Calculated properties

F$_{3}$Np (space group P6$_{3}$/mmc, no. 194) by r2SCAN+U → energy above hull 42 meV/atom, density 9.05 g/cm³; vs measured: F3Np (P-3c1): density 9.12 g/cm³ (given as specific gravity)
FrLiTe (space group P4/nmm, no. 129) by r2SCAN+rVV10 → energy above hull 0.0 meV/atom, density 5.56 g/cm³, formation energy with spin-orbit coupling -1.224 eV/atom
BiCeLi$_{2}$S$_{4}$ (space group P2/m, no. 10) by r2SCAN meta-GGA → energy above hull 19 meV/atom, cohesive energy 4.10 eV/atom, density 4.62 g/cm³
AgKNa$_{2}$O$_{2}$ (space group Pnnm, no. 58) by r2SCAN meta-GGA → energy above hull 8 meV/atom, cohesive energy 3.05 eV/atom, density 3.47 g/cm³
F$_{9}$MgNi$_{2}$Rb$_{3}$ (space group P-3m1, no. 164) by r2SCAN+U → energy above hull 1 meV/atom, density 4.67 g/cm³
K$_{4}$P$_{2}$S$_{6}$·4H$_{2}$O (space group P2$_{1}$/c, no. 14) by r2SCAN meta-GGA → energy above hull 7 meV/atom, cohesive energy 3.50 eV/atom, density 1.98 g/cm³
CrHf$_{2}$S$_{6}$Tl$_{2}$ (space group C2/m, no. 12) by r2SCAN meta-GGA → energy above hull 12 meV/atom, cohesive energy 4.76 eV/atom, density 6.26 g/cm³, formation energy with spin-orbit coupling -1.267 eV/atom
Au$_{2}$ClCs$_{4}$ (space group Fdd2, no. 43) by r2SCAN meta-GGA → energy above hull 60 meV/atom, cohesive energy 2.35 eV/atom, density 4.26 g/cm³, formation energy with spin-orbit coupling -0.765 eV/atom
MgNp$_{2}$Rb$_{2}$S$_{6}$ (space group C2/m, no. 12) by r2SCAN+rVV10 → energy above hull 16 meV/atom, cohesive energy 4.63 eV/atom, density 4.56 g/cm³
BaBiF$_{6}$ (space group R-3m, no. 166) by r2SCAN meta-GGA → energy above hull 97 meV/atom, cohesive energy 4.15 eV/atom, density 5.83 g/cm³, formation energy with spin-orbit coupling -2.878 eV/atom
Fr4VS4 (space group P42/nmc) by r2SCAN+rVV10 → energy above hull 0.0 meV/atom, density 5.27 g/cm³, formation energy with spin-orbit coupling -1.330 eV/atom
CSe$_{2}$Y$_{6}$ (space group P2$_{1}$/c, no. 14) by r2SCAN+rVV10 → energy above hull 115 meV/atom, cohesive energy 5.36 eV/atom, density 5.23 g/cm³
MnO$_{6}$PdY$_{2}$ (space group P2$_{1}$/c, no. 14) by r2SCAN+U → energy above hull 80 meV/atom, density 6.26 g/cm³
CoIrO$_{6}$Sr$_{3}$ (space group R-3c, no. 167) by r2SCAN meta-GGA → energy above hull 8 meV/atom, cohesive energy 5.31 eV/atom, density 6.87 g/cm³, formation energy with spin-orbit coupling -2.203 eV/atom
RbS$_{3}$Te (space group P-1, no. 2) by r2SCAN+rVV10 → energy above hull 6 meV/atom, cohesive energy 3.04 eV/atom, density 3.52 g/cm³, formation energy with spin-orbit coupling -0.517 eV/atom
Ca$_{2}$HfO$_{6}$Ti (space group P2$_{1}$/c, no. 14) by r2SCAN meta-GGA → energy above hull 12 meV/atom, cohesive energy 6.76 eV/atom, density 5.61 g/cm³, formation energy with spin-orbit coupling -3.538 eV/atom
C$_{18}$H$_{9}$Cl$_{3}$N$_{6}$O$_{3}$ (space group P-1, no. 2) by r2SCAN+rVV10 → energy above hull 356 meV/atom, cohesive energy 5.22 eV/atom, density 1.67 g/cm³
C$_{14}$H$_{8}$Cu$_{2}$N$_{14}$ (space group P2$_{1}$/c, no. 14) by r2SCAN+rVV10 → energy above hull 336 meV/atom, cohesive energy 5.11 eV/atom, density 1.77 g/cm³
C$_{12}$H$_{10}$ClIN$_{2}$ (space group P-1, no. 2) by r2SCAN+rVV10 → energy above hull 322 meV/atom, cohesive energy 4.91 eV/atom, density 1.92 g/cm³, formation energy with spin-orbit coupling 0.020 eV/atom
AgCl$_{2}$IPb (space group P2$_{1}$/m, no. 11) by r2SCAN+rVV10 → energy above hull 53 meV/atom, cohesive energy 3.00 eV/atom, density 5.85 g/cm³, formation energy with spin-orbit coupling -0.869 eV/atom
BaPuV2O8 (space group C2/m) by r2SCAN meta-GGA → energy above hull 26 meV/atom, cohesive energy 6.11 eV/atom, density 4.95 g/cm³, formation energy with spin-orbit coupling -3.017 eV/atom
Bi$_{4}$O$_{13}$Si$_{3}$Sr (space group P6$_{3}$, no. 173) by r2SCAN meta-GGA → energy above hull 7 meV/atom, cohesive energy 5.24 eV/atom, density 6.90 g/cm³, formation energy with spin-orbit coupling -2.197 eV/atom
BaCuF$_{5}$ (space group Immm, no. 71) by r2SCAN meta-GGA → energy above hull 73 meV/atom, cohesive energy 4.21 eV/atom, density 5.12 g/cm³
Sr(NH2)2 (space group P21/c) by r2SCAN meta-GGA → energy above hull 0.0 meV/atom, cohesive energy 3.60 eV/atom, density 2.45 g/cm³; vs measured: Sr(NH2)2 (anatase type, I41/amd): density 2.45 g/cm³ (pycnometry)